[DFT (r2SCAN)] Mn₂Ca₂Ge₂N (space group C2/m, No. 12): n(N 2p) per atom summed over filled states = 4.6, centre of gravity of the occupied N 2p states with respect to the Fermi energy = -3.52 eV
[DFT (r2SCAN)] Ni₂Co₆FeY₃ (space group R3̄m, No. 166): n(Y 4d) per atom summed over filled states = 2.4, centre of gravity of the occupied Y 4d states with respect to the Fermi energy = -2.52 eV, n(Fe 3d) per atom summed over filled states = 6.7, centre of gravity of the occupied Fe 3d states with respect to the Fermi energy = -3.02 eV, n(Co 3d) per atom summed over filled states = 7.8, centre of gravity of the occupied Co 3d states with respect to the Fermi energy = -2.52 eV
[DFT (r2SCAN)] PdGaSi (space group F-43m): n(Si 3p) per atom summed over filled states = 2.6, centre of gravity of the occupied Si 3p states with respect to the Fermi energy = -3.71 eV
[DFT (r2SCAN)] GaMn₂C (space group R3m, No. 160): n(Mn 3d) per atom summed over filled states = 5.6, centre of gravity of the occupied Mn 3d states with respect to the Fermi energy = -2.89 eV, n(Ga 4s) per atom summed over filled states = 1.2, centre of gravity of the occupied Ga 4s states with respect to the Fermi energy = -6.84 eV, n(Ga 4p) per atom summed over filled states = 2.3, centre of gravity of the occupied Ga 4p states with respect to the Fermi energy = -4.05 eV
[DFT (r2SCAN)] Cu₂NiSc (space group I4/mmm, No. 139): n(Sc 3d) per atom summed over filled states = 2.1, centre of gravity of the occupied Sc 3d states with respect to the Fermi energy = -2.66 eV, n(Ni 3d) per atom summed over filled states = 8.9, centre of gravity of the occupied Ni 3d states with respect to the Fermi energy = -1.96 eV, n(Cu 3d) per atom summed over filled states = 9.7, centre of gravity of the occupied Cu 3d states with respect to the Fermi energy = -3.37 eV
[DFT (r2SCAN)] Au₄Pd₃Mn₂ (space group C2/m, No. 12): n(Mn 3d) per atom summed over filled states = 5.4, centre of gravity of the occupied Mn 3d states with respect to the Fermi energy = -3.34 eV, n(Pd 4d) per atom summed over filled states = 9.5, centre of gravity of the occupied Pd 4d states with respect to the Fermi energy = -2.56 eV, n(Au 5d) per atom summed over filled states = 9.7, centre of gravity of the occupied Au 5d states with respect to the Fermi energy = -4.61 eV
[r2SCAN+rVV10] Ba₈Sb₃AsI₄ (space group R3̄m, No. 166): n(As 4s) per atom summed over filled states = 1.8, arsenic 4s band centre (filled states only, valence band top at zero) = -8.52 eV, n(As 4p) per atom summed over filled states = 5.0, arsenic 4p band centre (filled states only, valence band top at zero) = -0.53 eV, n(I 5p) per atom summed over filled states = 5.7, iodine 5p band centre (filled states only, valence band top at zero) = -3.75 eV
[DFT (r2SCAN)] Sc₄SbTeSe₂ (space group P2/m, No. 10): n(Te 5s) per atom summed over filled states = 1.7, centre of gravity of the occupied Te 5s states with respect to the Fermi energy = -12.65 eV, n(Te 5p) per atom summed over filled states = 4.7, centre of gravity of the occupied Te 5p states with respect to the Fermi energy = -4.21 eV, n(Se 4p) per atom summed over filled states = 4.7, centre of gravity of the occupied Se 4p states with respect to the Fermi energy = -5.27 eV
[DFT (r2SCAN)] Sc₄Sb₂AsTe (space group P2/m, No. 10): n(Te 5p) per atom summed over filled states = 4.6, centre of gravity of the occupied Te 5p states with respect to the Fermi energy = -4.36 eV
[DFT (r2SCAN)] CmMnPO (space group P4/nmm, No. 129): n(P 3p) per atom summed over filled states = 4.2, phosphorus 3p band centre (filled states only, valence band top at zero) = -3.07 eV, n(O 2p) per atom summed over filled states = 4.7, oxygen 2p band centre (filled states only, valence band top at zero) = -4.25 eV
[r2SCAN+rVV10] C12H32S2Si4 (space group P-1): n(Si 3p) per atom summed over filled states = 2.2, n(C 2p) per atom summed over filled states = 3.6, carbon 2p band centre (filled states only, valence band top at zero) = -4.88 eV, n(H 1s) per atom summed over filled states = 0.6, hydrogen 1s band centre (filled states only, valence band top at zero) = -5.26 eV, n(S 3p) per atom summed over filled states = 4.2
[DFT (r2SCAN)] Cu₂Pd₈S (space group Immm, No. 71): n(Pd 4d) per atom summed over filled states = 9.3, centre of gravity of the occupied Pd 4d states with respect to the Fermi energy = -2.59 eV, n(Cu 3d) per atom summed over filled states = 9.8, centre of gravity of the occupied Cu 3d states with respect to the Fermi energy = -1.86 eV, n(S 3p) per atom summed over filled states = 4.1, centre of gravity of the occupied S 3p states with respect to the Fermi energy = -6.40 eV
[DFT (r2SCAN)] Ni₂Ti₃Hf (space group Cmcm, No. 63): n(Hf 5d) per atom summed over filled states = 3.3, centre of gravity of the occupied Hf 5d states with respect to the Fermi energy = -1.86 eV, n(Ti 3d) per atom summed over filled states = 2.9, centre of gravity of the occupied Ti 3d states with respect to the Fermi energy = -1.52 eV, n(Ni 3d) per atom summed over filled states = 8.8, centre of gravity of the occupied Ni 3d states with respect to the Fermi energy = -2.66 eV
[r2SCAN+rVV10] CsCrSnSe4 (space group Pm): n(Cs 5p) per atom summed over filled states = 6.0, cesium 5p band centre (filled states only, valence band top at zero) = -8.56 eV, n(Cr 3d) per atom summed over filled states = 4.7, chromium 3d band centre (filled states only, valence band top at zero) = -1.77 eV, n(Sn 5s) per atom summed over filled states = 1.3, tin 5s band centre (filled states only, valence band top at zero) = -7.47 eV
[DFT (r2SCAN)] ZrSrN₂ (space group I4₁/amd, No. 141): n(Zr 4d) per atom summed over filled states = 2.1, zirconium 4d band centre (filled states only, valence band top at zero) = -2.38 eV, n(N 2p) per atom summed over filled states = 4.4, nitrogen 2p band centre (filled states only, valence band top at zero) = -1.85 eV
[r2SCAN+U] Ti₄La₃SrO₁₂ (space group P1, No. 1): n(La 5d) per atom summed over filled states = 1.1, lanthanum 5d band centre (filled states only, valence band top at zero) = -5.36 eV, n(La 4f) per atom summed over filled states = 0.2, lanthanum 4f band centre (filled states only, valence band top at zero) = -4.33 eV, n(Ti 3d) per atom summed over filled states = 2.1, titanium 3d band centre (filled states only, valence band top at zero) = -4.12 eV
[r2SCAN+rVV10] Ba₈Sb₄H₂O (space group I4/mmm, No. 139): n(O 2p) per atom summed over filled states = 5.3, oxygen 2p band centre (filled states only, valence band top at zero) = -2.77 eV, n(H 1s) per atom summed over filled states = 1.6, hydrogen 1s band centre (filled states only, valence band top at zero) = -3.34 eV
[DFT (r2SCAN)] Zr₆ScN₈ (space group Fm3̄m, No. 225): n(Sc 3d) per atom summed over filled states = 1.4, centre of gravity of the occupied Sc 3d states with respect to the Fermi energy = -3.73 eV, n(Zr 4d) per atom summed over filled states = 2.2, centre of gravity of the occupied Zr 4d states with respect to the Fermi energy = -4.04 eV, n(N 2p) per atom summed over filled states = 4.1, centre of gravity of the occupied N 2p states with respect to the Fermi energy = -4.09 eV
[DFT (r2SCAN)] Pd₉TiLa₂ (space group P4/mmm, No. 123): n(Pd 4d) per atom summed over filled states = 9.3, centre of gravity of the occupied Pd 4d states with respect to the Fermi energy = -2.95 eV
[DFT (r2SCAN)] CaY2GeC (space group P4/mmm): n(Y 4d) per atom summed over filled states = 1.9, n(Ge 4s) per atom summed over filled states = 1.5, centre of gravity of the occupied Ge 4s states with respect to the Fermi energy = -7.81 eV, n(Ge 4p) per atom summed over filled states = 3.6, centre of gravity of the occupied Ge 4p states with respect to the Fermi energy = -1.63 eV, n(C 2p) per atom summed over filled states = 3.6
[DFT (r2SCAN)] V₂PaInO₈ (space group I4̄, No. 82): n(Pa 5f) per atom summed over filled states = 1.4, protactinium 5f band centre (filled states only, valence band top at zero) = -4.50 eV, n(V 3d) per atom summed over filled states = 3.0, vanadium 3d band centre (filled states only, valence band top at zero) = -4.45 eV, n(O 2p) per atom summed over filled states = 4.8, oxygen 2p band centre (filled states only, valence band top at zero) = -4.83 eV
[DFT (r2SCAN)] AgBa₂Ge₃ (space group Fddd, No. 70): n(Ba 5p) per atom summed over filled states = 6.0, centre of gravity of the occupied Ba 5p states with respect to the Fermi energy = -13.83 eV, n(Ag 4d) per atom summed over filled states = 9.8, centre of gravity of the occupied Ag 4d states with respect to the Fermi energy = -5.22 eV, n(Ge 4s) per atom summed over filled states = 1.5, centre of gravity of the occupied Ge 4s states with respect to the Fermi energy = -8.52 eV
[r2SCAN+rVV10] Cs2AgCl5 (space group I4mm): n(Cs 5p) per atom summed over filled states = 6.0, cesium 5p band centre (filled states only, valence band top at zero) = -6.55 eV, n(Ag 4d) per atom summed over filled states = 9.3, silver 4d band centre (filled states only, valence band top at zero) = -4.27 eV, n(Cl 3p) per atom summed over filled states = 5.5, chlorine 3p band centre (filled states only, valence band top at zero) = -1.83 eV
[DFT (r2SCAN)] Ga₂CoY₈ (space group C2/m, No. 12): n(Y 4d) per atom summed over filled states = 2.1, centre of gravity of the occupied Y 4d states with respect to the Fermi energy = -1.29 eV, n(Co 3d) per atom summed over filled states = 7.8, centre of gravity of the occupied Co 3d states with respect to the Fermi energy = -1.91 eV, n(Ga 4s) per atom summed over filled states = 1.2, centre of gravity of the occupied Ga 4s states with respect to the Fermi energy = -6.33 eV